First-principles data

crystal  space group  method  CIELAB lightness  a*  CIELAB b* (+ yellow, − blue)  CIE 1976 a,b chroma
CaPt₂Si₂  I4/mmm, No. 139  r2SCAN  80  -1  20  20
Au5Si  P1  r2SCAN  84  -1  6  6
LaIr₂Zn₂  P4/mmm, No. 123  r2SCAN  82  -1  10  10
YAg₂F₆  Immm, No. 71  r2SCAN  30  -1  -11  11
Ta₇Ir  Pm-3, No. 200  r2SCAN  82  0.00  -1  1
Hf₄GeAs₃  P-3m1, No. 164  r2SCAN  72  4  6  7
AuIn6Sn2  P-62m  r2SCAN  93  -1  0.00  1
La₂Ni₃OsSi₄  P-4m2, No. 115  r2SCAN  76  -2  2  3